Computed values

Li$_{7}$BiS$_{2}$ [C2/m] | HSE06 with spin-orbit coupling | difference between the direct and fundamental band gaps (HSE06+SOC): 0.12 eV | E$_{g}$(HSE06) − E$_{g}$(HSE06+SOC): 0.16 eV